DFT results

perovskite CeVO3 (#62) / harmonic phonons (r2SCAN+U, with PBEsol+U's Born charges) / vibrational contribution to the entropy at T = 298 K from r2SCAN with a Hubbard U correction 102.0 J/(mol K) / vibrational heat capacity Cv at 298 K from r2SCAN+U harmonic phonons 99.5 J/(mol K) / lowest phonon frequency at cell-doubling wave vectors (r2SCAN+U, negative if imaginary) 68 cm-1 / ratio of upper to lower edge of the lowest phonon band gap (r2SCAN+U, 1 if no gap) 1.02 / ω_max(Γ) (r2SCAN+U, no LO-TO splitting) 676 cm-1 / largest imaginary phonon frequency (r2SCAN+U, reported as negative, 0 if none) 0 cm-1 [expt.: standard entropy = 116.7 J/(mol K) (298 K), heat capacity = 108.6 J/(mol K) (298 K)]
Sr7Mn4O13 (#14) / harmonic phonons (r2SCAN+U, with PBEsol+U's Born charges) / vibrational contribution to the entropy at T = 298 K from r2SCAN with a Hubbard U correction 557 J/(mol K) / vibrational heat capacity Cv at 298 K from r2SCAN+U harmonic phonons 492 J/(mol K) / lowest phonon frequency at cell-doubling wave vectors (r2SCAN+U, negative if imaginary) 46 cm-1 / ratio of upper to lower edge of the lowest phonon band gap (r2SCAN+U, 1 if no gap) 1.04 / ω_max(Γ) (r2SCAN+U, no LO-TO splitting) 754 cm-1 / largest imaginary phonon frequency (r2SCAN+U, reported as negative, 0 if none) 0 cm-1
Li7V2O6F3 (#12) / harmonic phonons (r2SCAN+U, with PBEsol+U's Born charges) / vibrational contribution to the entropy at T = 298 K from r2SCAN with a Hubbard U correction 284 J/(mol K) / vibrational heat capacity Cv at 298 K from r2SCAN+U harmonic phonons 342 J/(mol K) / lowest phonon frequency at cell-doubling wave vectors (r2SCAN+U, negative if imaginary) 43 cm-1 / ratio of upper to lower edge of the lowest phonon band gap (r2SCAN+U, 1 if no gap) 1 / ω_max(Γ) (r2SCAN+U, no LO-TO splitting) 751 cm-1 / largest imaginary phonon frequency (r2SCAN+U, reported as negative, 0 if none) 0 cm-1